{"formula": "MnSO3·H2O", "sg": "C2", "xc": "r²SCAN+U", "mass density [g/cm3]": 2.77, "energy relative to the most stable decomposition products [meV/atom]": 76}
{"formula": "Zr3Ni3Sb4", "sg": "I-43d", "xc": "r2SCAN", "mass density [g/cm3]": 8.28, "E_coh per atom [eV atom⁻¹]": 4.84}
{"formula": "Li14Mg2Si3", "sg": "R3m", "xc": "PBE", "mass density [g/cm3]": 1.23, "E_coh per atom [eV atom⁻¹]": 2.22, "density of states at the Fermi level [per eV per atom]": 0.29}
{"formula": "Cu2ZnO3", "sg": "I-4m2", "xc": "r2SCAN", "mass density [g/cm3]": 5.98, "E_coh per atom [eV atom⁻¹]": 3.98}
{"formula": "cesium tetrabromopalladate", "sg": "P42/mnm", "xc": "r²SCAN+rVV10", "mass density [g/cm3]": 4.10, "energy relative to the most stable decomposition products [meV/atom]": 26, "E_coh per atom [eV atom⁻¹]": 3.06}
{"formula": "BaSrBiF", "sg": "P21/c", "case": "treated as non-magnetic", "xc": "r2SCAN", "mass density [g/cm3]": 5.58, "E_coh per atom [eV atom⁻¹]": 4.08}
{"formula": "Ni2Ta4O11", "sg": "P1", "xc": "PBE", "mass density [g/cm3]": 7.90, "energy relative to the most stable decomposition products [meV/atom]": 157, "E_coh per atom [eV atom⁻¹]": 6.77}
{"formula": "MgIn2", "sg": "I4/mmm", "xc": "PBEsol", "mass density [g/cm3]": 5.96, "density of states at the Fermi level [per eV per atom]": 0.41}
{"formula": "MgMnO3", "sg": "R-3", "xc": "r²SCAN+rVV10", "mass density [g/cm3]": 4.43, "energy relative to the most stable decomposition products [meV/atom]": -17, "E_coh per atom [eV atom⁻¹]": 5.28}
{"formula": "YRu2Be2", "sg": "I4/mmm", "case": "treated as non-magnetic", "xc": "r2SCAN", "mass density [g/cm3]": 6.94, "E_coh per atom [eV atom⁻¹]": 5.04, "density of states at the Fermi level [per eV per atom]": 0.75}
{"formula": "WO2(SO4)", "sg": "Pc", "xc": "r²SCAN+D4", "mass density [g/cm3]": 4.45, "energy relative to the most stable decomposition products [meV/atom]": 31}
{"formula": "Ba2Rh3Ir2B4", "sg": "Fmmm", "xc": "r2SCAN", "mass density [g/cm3]": 10.07, "energy relative to the most stable decomposition products [meV/atom]": 7, "E_coh per atom [eV atom⁻¹]": 5.96, "density of states at the Fermi level [per eV per atom]": 0.41}